{"compound": "Ag2TeS3", "space_group": "Cc", "system": "Sb on Te's site", "method": "HSE06 hybrid DFT", "E(+/−) - E_VBM [eV]": 0.45, "E_CBM - E(+/−) [eV]": 1.82}
{"compound": "Bi2Si3O9", "space_group": "P63/m", "system": "interstitial H", "method": "HSE06 hybrid DFT", "E(+/−) - E_VBM [eV]": 3.66, "E_CBM - E(+/−) [eV]": 1.43}
{"compound": "2H-copper(I) aluminate", "system": "Al vacancy", "method": "HSE06 hybrid DFT", "E(2−/3−) - E_VBM [eV]": 1.26, "E_CBM - E(2−/3−) [eV]": 2.23}
{"compound": "thortveitite-type indium pyrosilicate", "system": "In-on-Si antisite defect", "method": "r2SCAN with HSE06 band edges", "E(+/0) - E_VBM [eV]": 0.32, "E_CBM - E(+/0) [eV]": 4.39, "E(0/−) - E_VBM [eV]": 1.46, "E_CBM - E(0/−) [eV]": 3.25}
{"compound": "Bi2BaO6", "space_group": "P-31m, trigonal", "system": "native Bi interstitial", "method": "DD-RSH-CAM", "E(3+/+) - E_VBM [eV]": 3.14, "E_CBM - E(3+/+) [eV]": 1.05}
{"compound": "h-BN", "space_group": "P63/mmc", "system": "C on N's site next to a vacancy of B", "method": "HSE06 hybrid DFT", "remark": "C_N–v_B(+2) can rearrange into a lower defect; C_N–v_B(+1) can rearrange into a lower defect; C_N–v_B can rearrange into a lower defect", "E(2+/+) - E_VBM [eV]": 2.22, "E_CBM - E(2+/+) [eV]": 3.33}
{"compound": "Y3TaO7", "space_group": "C2221", "system": "interstitial Ta", "method": "DD-RSH-CAM", "E(5+/4+) - E_VBM [eV]": 4.22, "E_CBM - E(5+/4+) [eV]": 2.29, "E(+/−) - E_VBM [eV]": 4.76, "E_CBM - E(+/−) [eV]": 1.74}
{"compound": "Ta2Bi4O11", "space_group": "P-1, triclinic", "system": "interstitial H", "method": "DD-RSH-CAM", "E(+/−) - E_VBM [eV]": 3.79, "E_CBM - E(+/−) [eV]": 0.88}
{"compound": "4H-carborundum", "system": "substitutional S impurity at the C site paired with a substitutional vanadium impurity at the Si site", "method": "r2SCAN meta-GGA", "E(3+/2+) - E_VBM [eV]": 0.11, "E(2+/+) - E_VBM [eV]": 0.72, "E(+/0) - E_VBM [eV]": 2.44}
{"compound": "GaBa2GeN", "space_group": "P21/m, monoclinic", "system": "substitutional La impurity at the Ba site, 2e site (0.2, 0.25, 0.96)", "method": "r2SCAN+rVV10 with HSE06 band edges", "remark": "further charges may be stable", "E(+/0) - E_VBM [eV]": 0.37, "E_CBM - E(+/0) [eV]": 0.01}
{"compound": "2H-tungsten(IV) sulfide", "space_group": "P63/mmc, hexagonal", "system": "substitutional O impurity at the S site paired with interstitial H", "method": "HSE06 hybrid DFT", "remark": "at or just beyond a band edge in HSE06", "E(0/−) - E_VBM [eV]": 1.51, "E_CBM - E(0/−) [eV]": 0.00}
{"compound": "Cu2BaO2", "space_group": "I41/amd, tetragonal", "system": "O vacancy", "method": "HSE06 hybrid DFT", "remark": "further charges may be stable", "E(2+/+) - E_VBM [eV]": 0.01, "E_CBM - E(2+/+) [eV]": 2.58, "E(+/0) - E_VBM [eV]": 0.68, "E_CBM - E(+/0) [eV]": 1.90}
{"compound": "zincblende indium monophosphide", "system": "substitutional Se impurity at the P site paired with a substitutional Sn impurity at the In site", "method": "HSE06 hybrid DFT", "E(2+/+) - E_VBM [eV]": 1.25, "E_CBM - E(2+/+) [eV]": 0.10, "E(+/0) - E_VBM [eV]": 1.27, "E_CBM - E(+/0) [eV]": 0.08}
{"compound": "Ba2GeP2", "space_group": "P21/c", "system": "Se on P's site, site 4e at 0.24 0.6 0.66", "method": "HSE06 hybrid DFT", "E(+/0) - E_VBM [eV]": 0.80, "E_CBM - E(+/0) [eV]": 0.14, "E(0/−) - E_VBM [eV]": 0.85, "E_CBM - E(0/−) [eV]": 0.09}
{"compound": "ordered MgSe0.5S0.5", "space_group": "R-3m, rhombohedral", "system": "substitutional Li impurity at the Mg site", "method": "HSE06 hybrid DFT", "remark": "further charges may be stable", "E(0/−) - E_VBM [eV]": 0.04, "E_CBM - E(0/−) [eV]": 2.85}
{"compound": "OsSbSe", "space_group": "P21/c, monoclinic", "system": "Os vacancy", "method": "HSE06 hybrid DFT", "remark": "further charges may be stable", "E(2−/3−) - E_VBM [eV]": 1.39, "E_CBM - E(2−/3−) [eV]": 0.40, "E(3−/4−) - E_VBM [eV]": 1.56, "E_CBM - E(3−/4−) [eV]": 0.24}